First-principles data

1. AcVO4 in P21/c: r2SCAN volume of the conventional unit cell 358.3 Å³, number of formula units Z 4, volume per atom 14.93 Å³
2. tetragonal selenium in P42/mnm: rVV10 (remark: doubtful: the k-mesh, or the interpolation on it, may be too coarse) volume of the conventional unit cell 109.0 Å³, number of atoms in the cell 4, volume per atom 27.24 Å³
3. monoclinic Ta3W4Ag in Pm: SevenNet-0 (machine-learned potential) volume of the conventional unit cell (8 atoms) 135.6 Å³
4. monoclinic CrNiSi2 in P21: r2SCAN volume of the conventional unit cell (8 atoms) 91.60 Å³, volume per atom 11.45 Å³
5. monoclinic SnAg2SbBi2 in Cm: PBEsol volume of the conventional unit cell 321.3 Å³, number of formula units Z 2
6. monoclinic LaBiTa2O8 in C2: r2SCAN+rVV10 volume of the conventional unit cell 318.5 Å³, number of formula units Z 2
7. monoclinic InGa3Te2S2 in Cm: r2SCAN+D3(BJ) volume of the conventional unit cell 430.4 Å³, number of formula units Z 2
8. hexagonal CuTaSe2 in P63mc: r2SCAN+rVV10 volume of the conventional unit cell (8 atoms) 147.4 Å³
9. cubic LiAgTe in F-43m: PBE+D3(BJ) volume of the conventional unit cell 275.6 Å³, number of formula units Z 4
10. tetragonal Cr4Ru in I4/m: MACE-MPA-0 (machine-learned potential) volume of the conventional unit cell 121.7 Å³, number of atoms in the cell 10, volume per atom 12.17 Å³
11. rhombohedral K3AuSe2 in R-3c: r2SCAN volume of the conventional unit cell (hexagonal axes, 36 atoms) 1256 Å³, volume per atom 34.88 Å³
12. BaMn2As2 in I4/mmm: PBE+D3 volume of the conventional unit cell (10 atoms) 213.1 Å³, volume per atom 21.31 Å³
13. TiAuZn2 in P4/mmm: r2SCAN volume of the conventional unit cell (4 atoms) 62.14 Å³
14. TiCo in P-6m2: MEAM (force field) volume of the conventional unit cell (Z = 1) 26.32 Å³
15. monoclinic AsNO in Cc: HSE06 volume of the conventional unit cell 182.6 Å³, number of formula units Z 4
16. L10 TaIr: optB88-vdW volume of the conventional unit cell (2 atoms) 32.11 Å³
17. orthorhombic Sb2Te5 in Fdd2: PBEsol (remark: doubtful) volume of the conventional unit cell 2156 Å³, number of atoms in the cell 56
18. monoclinic lithium metazirconate: r2SCAN0 volume of the conventional unit cell (Z = 4) 239.3 Å³
19. triclinic C11H12Cl2 in P-1: r2SCAN+rVV10 volume of the conventional unit cell (Z = 2) 506.5 Å³
20. orthorhombic La2AuGe in Amm2: rMS-RPBEl volume of the conventional unit cell (Z = 2) 220.2 Å³
21. triclinic K2Au4AsP in P1: PBEsol volume of the conventional unit cell 743.2 Å³, number of atoms in the cell 24
22. trigonal Al3Co4Ag in P3m1: PBEsol volume of the conventional unit cell (8 atoms) 101.9 Å³, volume per atom 12.74 Å³
23. monoclinic HfTaNbTe6 in Cm: r2SCAN+D3(BJ) volume of the conventional unit cell (Z = 2) 501.7 Å³
24. tetragonal TaVSi2As2 in P4mm: vdW-DF3-opt1 volume of the conventional unit cell (6 atoms) 91.09 Å³, volume per atom 15.18 Å³
25. MgAgZn2Se4 in Ama2: r2SCAN volume of the conventional unit cell (32 atoms) 781.7 Å³, volume per atom 24.43 Å³
26. orthorhombic LaMgNiAgIn2 in Cmcm: r2SCAN volume of the conventional unit cell (24 atoms) 532.3 Å³, volume per atom 22.18 Å³
27. hexagonal Hf2CSb in P63/mmc: MACE-MPA-0 (machine-learned potential) volume of the conventional unit cell 138.7 Å³, number of formula units Z 2, volume per atom 17.33 Å³
28. Ba6Sr2Ni in Fm-3m: r2SCAN volume of the conventional unit cell (Z = 4) 2063 Å³, volume per atom 57.31 Å³
29. cubic Li2ZnSi in F-43m: r2SCAN volume of the conventional unit cell (Z = 4) 216.1 Å³
30. beta-gallia: PBEsol volume of the conventional unit cell (Z = 4) 211.6 Å³, volume per atom 10.58 Å³
31. trigonal Pb2CdS2Se in P-3m1: rev-vdW-DF2 volume of the conventional unit cell 155.3 Å³, number of atoms in the cell 6, volume per atom 25.88 Å³
32. tetragonal Rh3Ga3Ge4 in I-42m: r2SCAN volume of the conventional unit cell 653.2 Å³, number of atoms in the cell 40, volume per atom 16.33 Å³